Ag2InAuSn2 (P-4m2) by r²SCAN → formation energy from the elements 0.1 eV per atom
B2 MnZn (Pm-3m) by r²SCAN → formation energy from the elements -0.1 eV per atom
silver dichromate (C2/m) by r²SCAN → formation energy from the elements -1.4 eV per atom; vs measured: Ag2Cr2O7 (P-1): formation enthalpy = -1218 kJ/mol (298 K)
ordered Mg1.5Zn0.5Cu (Cmmm) by AM05 (remark: doubtful: it includes the strain energy of another functional's geometry) → formation energy from the elements 0.0 eV per atom
HfNb3N4 (C2/m) by PET-MAD-S 1.6 (machine-learned potential) → formation energy from the elements -1.3 eV per atom
TiV4NiGa2 (P-4m2) by r²SCAN → formation energy from the elements -0.3 eV per atom
Sr2La2O5 (Cmce) by r2SCAN+rVV10 → formation energy from the elements -3.4 eV per atom
Ca4YScTe6 (C2/m) by HSE → formation energy from the elements -1.7 eV per atom
MgTi2Pd4Zn (R-3m) by r²SCAN → formation energy from the elements -0.6 eV per atom
BiTeSe (P-1) by r2SCAN+rVV10 → formation energy from the elements -0.3 eV per atom
LiMnInCl6 (P4_2nm) by r2SCAN+U → formation energy from the elements -1.6 eV per atom
TiRu2In (Fm-3m) by HSE (remark: doubtful: it includes the strain energy of another functional's geometry) → formation energy from the elements -0.5 eV per atom
SrCa2Tl2As4 (C2/m) by GGA-PBEsol → formation energy from the elements -0.6 eV per atom
CoVWN4 (P1) by r²SCAN → formation energy from the elements -0.3 eV per atom
CuAuF4 (P-1) by r²SCAN → formation energy from the elements -1.3 eV per atom
Ba2Zn4AlGaGe2 (Amm2) by HSE → formation energy from the elements -0.4 eV per atom
CuPtAl2 (Pmmm) by optB88-vdW → formation energy from the elements -0.6 eV per atom
Ni2IrZn (Pmm2) by r²SCAN → formation energy from the elements -0.1 eV per atom
CoPd3Ge2 (P-62m) by r²SCAN → formation energy from the elements -0.4 eV per atom
Pt4AgTi3Cu2 (Pmmm) by BLYP (remark: doubtful: it includes the strain energy of another functional's geometry) → formation energy from the elements -0.5 eV per atom
BaRuIrGe2 (I-4m2) by r²SCAN → formation energy from the elements -0.6 eV per atom
Hf2ZrS2Se4 (C2/m) by PET-OMat-S+D3(BJ) (machine-learned potential) → formation energy from the elements -1.5 eV per atom
KTlW2O8 (C2/c) by r²SCAN → formation energy from the elements -2.0 eV per atom
Ba3ZnN2O (P4/mmm) by vdW-DF2 → formation energy from the elements -1.5 eV per atom
MoFe4Pt (F-43m) by r²SCAN → formation energy from the elements 0.0 eV per atom
CaCoGa3 (I4mm) by r²SCAN → formation energy from the elements -0.3 eV per atom
Hf4ZrN6 (Cmcm) by r²SCAN → formation energy from the elements -1.9 eV per atom
Ca3Ga2As2Te2 (R-3m) by r2SCAN+rVV10 → formation energy from the elements -1.2 eV per atom
silicon disulfide (I4/mcm) by DFT-LDA → formation energy from the elements -0.7 eV per atom; vs measured: SiS2 (Ibam): formation enthalpy = -250.6 kJ/mol (298 K)
Mn2Co3Ge (P-3m1) by RPA@PBEsol (remark: doubtful: it includes the strain energy of another functional's geometry) → formation energy from the elements -0.2 eV per atom
RhPS (P2_13) by r2SCAN+rVV10 → formation energy from the elements -0.9 eV per atom
NbNiAs2 (Pnma) by r²SCAN → formation energy from the elements -0.6 eV per atom